DFT results

r²SCAN+rVV10 gives CsKNaSb [P-3m1] an avg. on-site spring constant k of Cs of 27 N/m, an avg. on-site spring constant k of K of 24 N/m, an avg. on-site spring constant k of Na of 24 N/m and an avg. on-site spring constant k of Sb of 44 N/m.
DFT (r2SCAN) gives orthorhombic AsBa$_{2}$BiCu$_{2}$ [Pmmn] a density ρ of 6.787 g/cm^3 and an average nearest-neighbor distance of 2.805 angstrom.